MgZn2-type KPb2 by DFT (PBE) => net magnetic moment per formula unit 0.00 μB
CsSmMnSe3 (Cmcm) by r2SCAN meta-GGA (remark: 4f moments left out) => total magnetic moment per formula unit 0.00 μB
RaMoO4 (I41/amd) by r2SCAN meta-GGA => net moment 0.00 μB per formula unit
Rh4Pt4In2P (P4/mmm) by r2SCAN meta-GGA => magnetic moment per formula unit 0.00 μB
AlGeBO5 (Pnnm) by r2SCAN+U => net magnetic moment 0.00 μB/formula unit
W2MoReSe8 (P3m1) by PBE+D3(BJ) => magnetic moment per formula unit 0.29 μB
Cs2AgAsTe4 (Fddd) by r2SCAN+rVV10 => net moment 0.00 μB/formula unit
RaSiO3 (R-3m) by r2SCAN meta-GGA => magnetic moment 0.00 μB/formula unit
Ca(N3)2 (Fddd) by HSE06 hybrid DFT => total magnetic moment 0.00 μB/formula unit
VTiSe3Te (Cm) by r2SCAN+D3(BJ) (remark: another spin order may be lower) => net magnetic moment 1.35 μB per formula unit
AsTe2 (P-3m1) by optB86b-vdW => total spin moment 0.00 μB per formula unit
UAuSb2 (P4/nmm) by r2SCAN meta-GGA (remark: the magnetic order is undecided) => net magnetic moment 2.6 μB per formula unit